Computed values

Crystal, Method, Remark, Effective metal work function [eV]
Mn3Al on amorphous ZrO2, r2SCAN meta-GGA, a learned potential made the glass; this method failed a lab check: effective work function on HfO₂, 3.924